DFT results

According to DFT-HSE06, Ti2GeSi [Pmma] has a unit-cell volume of 138.0 Å³ and a number of atoms in the cell of 8.

At the DFT-PBEsol level, Ru11Si5 [Pm-3m, No. 221] shows a unit cell volume of 207.4 Å³ and a number of formula units Z of 1.

At the DFT-r2SCAN level, FeNbO3 [R-3c] shows a volume of the conventional unit cell (hexagonal axes, 30 atoms) of 342.0 Å³.

At the DFT-PBEsol level, CdS [P63mc] shows a volume of the conventional unit cell of 395.2 Å³ and a number of atoms in the cell of 16.

According to DFT-r2SCAN, AuBa [Cmcm, No. 63] has a cell volume V of 269.7 Å³ and a number of atoms in the cell of 8.

According to DFT-PBE, TaHfC2 [R-3m, No. 166] has a unit cell volume (hexagonal axes, Z = 6) of 284.1 Å³.

At the SevenNet-l3i5 (machine-learned potential) level, Sc2Sb4O8BrCl [I4/mmm, No. 139] shows a unit cell volume of 497.2 Å³, a number of formula units Z of 2 and a volume per atom of 15.54 Å³.

According to DFT-HSE06, AgSCN [R3m] has a unit cell volume (hexagonal axes) of 283.8 Å³ and a number of formula units Z of 3.

According to PET-OMat-S (machine-learned potential), As4Ga3AlN8 [P3m1, No. 156] has a volume of the unit cell of 238.1 Å³ and a number of formula units Z of 1.

At the DFT-HSE06 level, MoRuRhCo [Pmm2] shows a conventional cell volume of 103.4 Å³, a number of formula units Z of 2 and a volume per atom of 12.93 Å³.

According to DFT-r2SCAN, Sc3Pd2In4 [P-6] has a cell volume (9 atoms) of 183.7 Å³ and a volume per atom of 20.42 Å³.

According to DFT-r2SCAN, Ni3Ru3Mo4 [P3m1, No. 156] has a volume of the conventional unit cell (Z = 1) of 137.2 Å³ and a volume per atom of 13.72 Å³.

At the DFT-PBEsol level, Re3Ga [Cmcm] shows a unit-cell volume of 234.7 Å³ and a number of formula units Z of 4.

According to PET-MAD-S 1.6 (machine-learned potential), In4Sb3As [P-43m, No. 215] has a unit-cell volume of 265.9 Å³, a number of atoms in the cell of 8 and a volume per atom of 33.23 Å³.

At the r2SCAN+rVV10 level, LiZnVS4 [I-4] shows a unit-cell volume (Z = 2) of 303.1 Å³ and a volume per atom of 21.65 Å³.

According to r2SCAN+U, WBi2O6 [Fmm2, No. 42] has a conventional cell volume of 502.6 Å³ and a number of atoms in the cell of 36.

According to DFT-r2SCAN, AuY6Se2S3 [C2/m, No. 12] has a unit cell volume of 549.6 Å³ and a number of formula units Z of 2.

At the SCAN+rVV10 level, Xe [P63/mmc, No. 194] shows a conventional cell volume of 115.4 Å³ and a number of atoms in the cell of 2.

According to DFT-PBEsol, HgCdTe2 [P3m1, No. 156] has a volume of the unit cell (4 atoms) of 137.8 Å³.

According to MACE-MPA-0 (machine-learned potential), Hf2Ti2P [P-3m1] has a volume of the conventional unit cell of 95.79 Å³ and a number of formula units Z of 1.

According to B3LYP, B2 GaRu [Pm-3m, No. 221] has a unit cell volume of 28.04 Å³, a number of atoms in the cell of 2 and a volume per atom of 14.02 Å³.

According to DFT-r2SCAN, Sc5O4 [P-3m1, No. 164] has a unit cell volume (9 atoms) of 112.3 Å³ and a volume per atom of 12.48 Å³.

According to MACE-MPA-0+D3(BJ) (machine-learned potential), C18H4Cl4P4S4 [P-1, No. 2] has a cell volume (34 atoms) of 525.3 Å³.

At the PET-OMAD-S (machine-learned potential) level, AlCsSe3 [Cc, No. 9] shows a cell volume V of 640.4 Å³, a number of formula units Z of 4 and a volume per atom of 32.02 Å³.